Computed values

Task: estimate the DFT (PBEsol) result for Cs4N3Cl3 (No. 8).
Answer: cell volume (20 atoms) 716.5 Å³ and volume per atom 35.83 Å³

Q: What does DFT (PBEsol) give for SbGa2NAs2 (No. 44)?
A: The unit cell volume is 247.3 Å³ and the number of atoms in the cell is 12.

Task: estimate the r2SCAN meta-GGA result for Ca3Rh2 (No. 148).
Answer: unit-cell volume (hexagonal axes) 1087 Å³ and number of atoms in the cell 45

Q: What does r²SCAN+rVV10 give for NaAlTe2 (No. 140)?
A: The volume of the conventional unit cell is 458.7 Å³ and the number of formula units Z is 4.

Q: What does PET-OMat-S (machine-learned potential) give for MgAg2GeTe4 (No. 121)?
A: The volume of the unit cell (16 atoms) is 525.2 Å³.

Task: estimate the PET-OMat-S (machine-learned potential) result for Zr4AlIn (No. 8).
Answer: volume of the unit cell 1036 Å³, number of atoms in the cell 48 and volume per atom 21.59 Å³

Q: What does DFT (PBE) give for Mo6AlGa (No. 200)?
A: The cell volume (8 atoms) is 122.3 Å³ and the volume per atom is 15.29 Å³.

Task: estimate the DFT (PBE) result for PbZrO3 (Pnma).
Answer: unit cell volume 288.3 Å³ and number of formula units Z 4

Task: estimate the HSE06 hybrid DFT result for LiICl2 (No. 194).
Answer: unit cell volume 220.4 Å³ and number of formula units Z 2

Q: What does rev-vdW-DF2 give for AgIn2SbTe2 (No. 119)?
A: The unit-cell volume is 428.5 Å³ and the number of atoms in the cell is 12.

Task: estimate the MACE-MPA-0 (machine-learned potential) result for U4Ir4GaSn (No. 83).
Answer: unit cell volume (10 atoms) 205.1 Å³

Q: What does mBEEF give for KLiBe2Bi2 (No. 164)?
A: The cell volume is 140.0 Å³ and the number of formula units Z is 1.